- K2PtF6 (P-3), neutral H interstitial, 27-atom cell: WC total magnetization of the cell 1 μB, maximum atom-resolved spin moment 0.645 μB
- hexagonal Er3Pd2Al3Si (P-62m, no. 189): PBE (remark: 4f levels left out) calculated VBM–CBM gap 0.00 eV
- ZrCu2P2 (P-3m1): r2SCAN ρ 6.05 g cm⁻³, E_compound − E_competing phases -78 meV/atom, atomization energy per atom 4.83 eV atom⁻¹, N(EF) 0.12 per eV per atom
- tetragonal Al2BP3 (I-4m2, no. 119), [100] axis strained uniaxially by -1%: PBEsol harmonic mean of the directional hole effective masses 0.331 mₑ, strain energy 0.898 meV/atom, uniaxial normal stress (compression negative) -1.667 GPa